compound, space group, functional, remark, result
Y-Co compound Y12Co7, "Im-3, cubic", r²SCAN, -, magnetic moment per formula unit 1.02 μB
PuGaSn, P6/mmm, PBEsol+SOC, another spin order may be lower, total magnetic moment 5.12 μB per formula unit
Rb3Pd9Ge4Si2, "Cm, monoclinic", r²SCAN, -, total magnetic moment 0.00 μB/formula unit
manganese aluminum carbide (MnAl4C2), "C2/m, monoclinic", r²SCAN, -, magnetic moment 0.00 μB per formula unit
Mg2ZnTe3, Cc, r2SCAN+rVV10, -, net moment per formula unit 0.00 μB
Co-Ni compound CoNi, "P4/nmm, tetragonal", LDA, -, magnetic moment per formula unit 2.21 μB
cesium rubidium mercury fluoride (Cs2RbHgF6), "Fm-3m, cubic", r²SCAN, the magnetic order is undecided, magnetic moment per formula unit 1.0 μB
niobium vanadium sulfide (NbVS3), "P312, trigonal", r2SCAN+rVV10, the magnetic order is undecided, magnetic moment 0.00 μB per formula unit
Li-Au-Ga compound Li3Au2Ga3, "P-4m2, tetragonal", GGA-PBEsol, -, magnetic moment 0.00 μB/formula unit
erbium aluminum nitride (Er2Al3N5), "Cmc21, orthorhombic", r²SCAN, 4f moments left out, net moment per formula unit 0.00 μB
PdSe, P42/mmc, r²SCAN, -, total magnetic moment 0.00 μB per formula unit
barium zirconium oxide (Ba2ZrO3), "Immm, orthorhombic", r²SCAN, -, net moment per formula unit 0.00 μB
MnSiN2, "P63/mmc, hexagonal", GGA-PBEsol, not the ground state, magnetic moment per formula unit 2.51 μB
TaPd, P4/nmm, GGA-PBE, -, net moment 0.00 μB/formula unit
Ba3Sc2O5S, "P4/mmm, tetragonal", r²SCAN, -, total spin moment 0.00 μB/formula unit
MnCoAsP7, Cc, GGA-PBE, -, magnetic moment 0.00 μB per formula unit
Fe2Ni2OsIr7, Cmm2, r²SCAN, another spin order may be lower, total magnetic moment 7.30 μB per formula unit
titanium telluride (Ti5Te6), "C2/m, monoclinic", r2SCAN+rVV10, the magnetic order is undecided, net moment 0.64 μB/formula unit
cadmium tin chloride (CdSnCl6), "R-3, rhombohedral", r2SCAN+rVV10, -, net magnetic moment 0.00 μB per formula unit
hafnium vanadium silicide (HfVSi), "I4/mmm, tetragonal", GGA-PBE, -, total magnetic moment 0.00 μB per formula unit
Hf-Pt-Al compound HfPt4Al, "Amm2, orthorhombic", r²SCAN, -, total spin moment 0.00 μB per formula unit
FeNi4SiTe2, R3m, r²SCAN, -, net magnetic moment 0.00 μB per formula unit
HfPtVS6, P312, r2SCAN+D3(BJ), another spin order may be lower, total spin moment 1.00 μB/formula unit
UCuC2, P4/nmm, r²SCAN, another spin order may be lower, total magnetic moment per formula unit 1.17 μB
Sc-Bi compound Sc5Bi3, "Pnma, orthorhombic", r²SCAN, -, magnetic moment per formula unit 1.41 μB
magnesium ruthenium oxide (MgRuO4), "P21/c, monoclinic", r²SCAN, -, net magnetic moment 0.00 μB per formula unit
KAl6O2N5, "P-4m2, tetragonal", r2SCAN+rVV10, -, total spin moment 0.00 μB/formula unit
B3O2F5, "P21/c, monoclinic", r²SCAN, -, total magnetic moment per formula unit 0.00 μB
barium lanthanum iridium oxide (Ba2LaIrO6), "C2/m, monoclinic", GGA-PBEsol, other calculations of this phase find no net moment, magnetic moment 2.0 μB per formula unit
Au-Cd-In compound AuCdIn, "R-3m, rhombohedral", r²SCAN, -, total magnetic moment 0.00 μB per formula unit
Ni3GaGeSi4, P3m1, revTPSS, -, magnetic moment per formula unit 0.00 μB
FeCo4Pd3Pt3Cu, "Pm, monoclinic", GGA-PBEsol, another spin order may be lower, total magnetic moment per formula unit 12.55 μB